| formula | symmetry | method | result |
|---|---|---|---|
| BaPd(IO3)4 | #1 | MS2 | cell volume V (18 atoms) 301.1 Å³; volume per atom 16.73 Å³ |
| YScZn | P4/nmm | r2SCAN | cell volume V (6 atoms) 140.8 Å³; volume per atom 23.46 Å³ |
| cadmium tin phosphide chalcopyrite | - | RPBE | unit cell volume 432.8 Å³; number of atoms in the cell 16 |
| Ge3C4 | #12 | GFN1-xTB (tight binding) | unit cell volume (Z = 4) 322.4 Å³; volume per atom 11.51 Å³ |
| Ca3Sc8In3Se8S8 | #166 | r²SCAN+rVV10 | unit cell volume (hexagonal axes, Z = 3) 2109 Å³; volume per atom 23.43 Å³ |
| actinium oxyfluoride | #166 | r²SCAN+D4 | unit cell volume (hexagonal axes) 315.4 Å³; number of formula units Z 6 |
| ruthenium carbide | #71 | PET-MAD-S 1.6 (machine-learned potential) | cell volume (8 atoms) 85.13 Å³ |
| Ge4SSeTe2 | #12 | SevenNet-0 (machine-learned potential) | unit cell volume (16 atoms) 389.6 Å³; volume per atom 24.35 Å³ |
| AgHg2InTe2Se2 | #42 | PBEsol | cell volume (Z = 4) 986.7 Å³ |
| PtIn5 | #11 | r2SCAN | cell volume V 282.2 Å³; number of formula units Z 2; volume per atom 23.52 Å³ |
| CaBiPO6 | P312 | HSE06 | cell volume V 111.0 Å³; number of formula units Z 1 |
| Ta5NbN6 | P-62m | PBEsol | volume of the conventional unit cell (12 atoms) 134.7 Å³; volume per atom 11.23 Å³ |
| BaMgPtZn2 | #44 | r2SCAN | cell volume V 225.3 Å³; number of formula units Z 2; volume per atom 22.53 Å³ |
| TaNi2Al2Ge | #139 | PBEsol | unit cell volume (Z = 4) 317.6 Å³ |
| HfZr3S3Se5 | #8 | r²SCAN+D3(BJ) | volume of the unit cell 587.0 Å³; number of formula units Z 2; volume per atom 24.46 Å³ |
| Al5GaN4AsP | #143 | PET-OMat-S (machine-learned potential) | cell volume V 168.5 Å³; number of formula units Z 1 |
| Pd2AuSn2 | #156 | r²SCAN+SOC | cell volume V (5 atoms) 97.31 Å³ |
| GaAlSb2 | I-42d | r²SCAN+rVV10 | unit cell volume 461.3 Å³; number of atoms in the cell 16 |
| TiTc2Sb | #225 | r²SCAN+rVV10 | unit cell volume (Z = 4) 248.0 Å³ |
| dinickel boride | #140 | r²SCAN+D4 | conventional cell volume 101.3 Å³; number of formula units Z 4 |
| YAu2Sn | #225 | PBEsol | volume of the unit cell (16 atoms) 333.0 Å³ |
| Zr2TeSe3 | Cc | r²SCAN+rVV10 | unit cell volume (24 atoms) 672.5 Å³; volume per atom 28.02 Å³ |
| Er3O3SeCl | #166 | r²SCAN+rVV10 | volume of the conventional unit cell (hexagonal axes, Z = 6) 829.9 Å³ |
| Sc6O5 | #12 | HSE06 | cell volume (Z = 2) 264.0 Å³ |